{"compound": "SrCa2GeN", "space_group": "P4/mmm", "method": "DFT-r2SCAN", "absorption of a small sphere in water (400 to 700 nm) [μm²/μm³]": 8.3, "absorption of a small sphere in water (700 to 1350 nm) [μm²/μm³]": 17}